r²SCAN+U predicts that CaMnO3 [Pnma] (T/K = 300) has a 100 × F_cubic/F_harmonic at classical thermal displacements of 14, a percent 4-phonon contribution to τ⁻¹ of heat-carrying phonons of 7 and a percentage of lattice thermal conductivity from wave-like tunnelling of 8. PET-OMat-S (machine-learned potential) gives MgZnS2 [I-42d] (remark: without LO-TO splitting) an ω_max(Γ) of 339 cm^-1. r²SCAN gives YZnAsO [R-3m] a vibrational Helmholtz free energy at 50 K of 39 meV/atom, a vibrational Helmholtz free energy at 100 K of 36 meV/atom, a vibrational Helmholtz free energy at 200 K of 21 meV/atom, a vibrational Helmholtz free energy at 298 K of -5 meV/atom, a vibrational Helmholtz free energy at 600 K of -125 meV/atom and a vibrational Helmholtz free energy at 1000 K of -343 meV/atom. r²SCAN predicts that the (051) surface of Sc7Ir2Te2 [Imm2] has a surface energy σ of 1.0 J/m2. r²SCAN+rVV10 predicts that a HgZnTe2(001) slab [I-42d] (Hg (out of HgZn) termination above 2 Te, from the bulk band edges) has a VBM depth below vacuum of 5.0 eV. HSE06 with spin–orbit coupling gives electrons in the conduction band of YNiSb [F-43m] a S (300 K, doping 1e+18 cm⁻³) of -585 uV/K, a S (300 K, doping 1e+19 cm⁻³) of -388 uV/K, a S (300 K, doping 1e+20 cm⁻³) of -194 uV/K and a S (300 K, doping 1e+21 cm⁻³) of -49 uV/K. r²SCAN predicts that TiRu3O8 [Immm] has a √⟨u²⟩ per Cartesian component for Ti at 298 K of 0.075 Å, a √⟨u²⟩ per Cartesian component for Ru at 298 K of 0.051 Å and a √⟨u²⟩ per Cartesian component for O at 298 K of 0.069 Å. r²SCAN+rVV10 predicts that TiAl(101) on TiSi-ended Ti5Si3(0001) (Mn5Si3 structure) has a work of separation W_sep of 3.46 J/m2, a min(W_sep, 2γ_metal) of 3.46 J/m2, an equilibrium contact angle of 46 ° and an interfacial separation of 2.08 Å. SevenNet-0 (machine-learned potential) gives CsCl-type PdAl a cell volume per atom of 15 Å³ per atom. BEEF-vdW gives Fe5Ge [P-3m1] a theoretical E_gap of 0.0 eV. r²SCAN with HSE06 band edges gives the point defect Al(i) in Sr3Al2P4 [C2/c] (under the most favorable growth conditions for the defect) a defect formation energy at the valence band maximum (q = +3) of -0.98 eV, a defect formation energy at the valence band maximum (q = +2) of 0.24 eV, a defect formation energy at the valence band maximum (q = +1) of 1.59 eV, a defect formation energy at the valence band maximum (q = 0) of 3.12 eV and a defect formation energy at the valence band maximum (q = -1) of 5.04 eV. r²SCAN predicts that ZnSnF6 [Fm-3m] has a formation energy per atom of -2.7 eV per atom. r²SCAN predicts that CaMgIn5 [P4/mmm] has a reflectance at 450 nm of 75 %, a reflectance at 550 nm of 77 %, a reflectance at 633 nm of 80 % and a reflectance at 650 nm of 81 %. r²SCAN predicts that CaRuAs2 [P4/nmm] has a closest Ru–As contact distance of 2.43 Å, a shortest As–As distance of 2.84 Å and a closest Ca–As contact distance of 3.06 Å. r²SCAN predicts that VMo [P4/nmm] (superlattice with 4/4 periodicity) has a density of states within about 0.4 eV of the Fermi energy of 0.890 states/eV per atom. r²SCAN predicts that Nb2CoPt [P4/mmm] has a n(Nb 4d) per atom summed over filled states of 4.3, a niobium 4d band centre (filled states only, Fermi level at zero) of -2.43 eV, a n(Co 3d) per atom summed over filled states of 7.7, a cobalt 3d band centre (filled states only, Fermi level at zero) of -2.07 eV, a n(Pt 5d) per atom summed over filled states of 8.8 and a platinum 5d band centre (filled states only, Fermi level at zero) of -4.24 eV. r²SCAN predicts that LaHfAu2Ga2 [P-6m2] has an ωp of 3.34 eV, a root mean square (RMS) electron velocity on the Fermi surface of 4.58 ×10⁵ m/s, a ρ·λ of 24.8 ×10⁻¹⁶ Ω m², a ħω_p,min of 2.24 eV, a maximum plasma frequency of 3.77 eV and a resistivity–mean free path product along the best axis of 22.1 ×10⁻¹⁶ Ω m². r²SCAN gives Na2Al2Si3O10·2H2O [Fdd2] a hole eff. mass (c direction) of 1.3 m0. r²SCAN+rVV10 gives Mo4AlGeC2 [Amm2] a density of states within about 0.4 eV of the Fermi energy of 0.567 states/eV per atom. r²SCAN gives Tb3Cu3Sb4 [I-43d] a first moment of the normalized terbium partial phonon density of states of 94 cm^-1, a first moment of the normalized copper partial phonon density of states of 154 cm^-1 and a first moment of the normalized antimony partial phonon density of states of 125 cm^-1. r²SCAN predicts that AgVAsO6 [C2/c] (remark: without LO-TO splitting) has an ω_max(Γ) of 735 cm^-1. r²SCAN predicts that UCr6P4 [P-6m2] has a mean atoms-in-molecules (AIM) charge on U of 1.43 e, a mean atoms-in-molecules (AIM) charge on Cr of 0.71 e and a mean atoms-in-molecules (AIM) charge on P of -1.43 e. r²SCAN+rVV10 predicts that CuMgNiCoSe4 [I-4] has a formation energy per atom of -0.5 eV per atom. r²SCAN predicts that SrPbGeO4 [P212121] has an effective e33 along the optimum direction of 0.28 C m⁻², a largest longitudinal piezoelectric modulus d of 4.0 pC/N, a max. piezo charge constant d (shear mode) of 12.3 pC/N, an absolute value of the hydrostatic piezoelectric charge coefficient of 0.0 pC/N, a maximum longitudinal piezoelectric voltage coefficient g33* of 28.6 mV m/N and a maximum thickness-mode electromechanical coupling coefficient k_t² of 0.5 %. r²SCAN predicts that Ni2Pd4Cu3 [C2/m] has a cell volume per atom of 13 Å³ per atom. r²SCAN with HSE06 band edges gives a substitutional vanadium impurity at the Li site in Li2CN2 [I4/mmm] a (-/2-) double acceptor level above the valence band of 4.84 eV. r²SCAN predicts that KTl2F7 [Cmmm] has a theoretical E_gap of 2.7 eV. r²SCAN+rVV10 predicts that a Cs4MnAs2S8(-111) slab [P-1] (S termination above 2 Cs, from the bulk band edges) has a VBM depth below vacuum of 4.4 eV. r²SCAN+rVV10 predicts that C15H15CuNO5 [P21] has a local magnetic moment on N of 0.06 μ_B and a local magnetic moment on Cu of 0.67 μ_B. r²SCAN gives Ca3C3Te [P-6m2] an electric field gradient (EFG) Vzz at tellurium nuclei of 11.9 ×10²¹ V/m² and a ηQ(Te) of 0.00. HSE predicts that LiNiNp2S5 [Cmc21] has a theoretical single-spin-channel band gap of 1.29 eV. r²SCAN+rVV10 gives a LaOBr(001) [P4/nmm]/Cu(100) [Fm-3m] stack (remark: this method missed its lab check) a bulk-crystal DC dielectric constant of the film material in the thickness direction of 11.1 and a bulk high-frequency dielectric constant of the film material along the film normal of 4.27.